{"formula": "Ca2Sn2Bi", "sg": "P4/mbm", "xc": "r2SCAN+rVV10", "bulk modulus [GPa]": 45}
{"formula": "monoclinic TlCd5O(OH)6F5", "sg": "Pm", "xc": "r2SCAN+rVV10", "bulk modulus [GPa]": 94}
{"formula": "Li2AgF3", "sg": "P-3m1", "xc": "r2SCAN+rVV10", "bulk modulus [GPa]": 82}
{"formula": "monoclinic Zn3CdSSe2Te", "sg": "Pm", "xc": "PBEsol", "bulk modulus [GPa]": 59}
{"formula": "C4H22Cl3NdO10", "sg": "P-1", "xc": "r2SCAN+rVV10", "bulk modulus [GPa]": 28}
{"formula": "hexagonal Zr5PtSb3", "sg": "P63/mcm", "xc": "r2SCAN", "bulk modulus [GPa]": 128}
{"formula": "Cd4SSeTe2", "sg": "R3m", "xc": "PBEsol", "bulk modulus [GPa]": 47}
{"formula": "triclinic Fe7Co4Ga", "sg": "P-1", "xc": "r2SCAN", "bulk modulus [GPa]": 183}
{"formula": "tetragonal AlSi4Mo5", "sg": "P4/mmm", "xc": "PET-OMAD-S (machine-learned potential)", "bulk modulus [GPa]": 198}
{"formula": "Pb2ZrS4", "sg": "Pbam", "xc": "r2SCAN", "bulk modulus [GPa]": 30}
{"formula": "cubic Ba2RhVO6", "sg": "Fm-3m", "xc": "PBEsol", "bulk modulus [GPa]": 185}
{"formula": "tetragonal CaPd2Zn2", "sg": "I4/mmm", "xc": "r2SCAN", "bulk modulus [GPa]": 89}
{"formula": "Na3AuIn2", "sg": "Fd-3m", "xc": "r2SCAN", "bulk modulus [GPa]": 30}
{"formula": "tetragonal ZrTiZn", "sg": "I4mm", "xc": "PET-OMat-S (machine-learned potential)", "bulk modulus [GPa]": 97}
{"formula": "ScHf3Rh12", "sg": "P4/mmm", "xc": "r2SCAN", "bulk modulus [GPa]": 230}
{"formula": "monoclinic CuBSe2", "sg": "C2/m", "xc": "r2SCAN", "bulk modulus [GPa]": 40}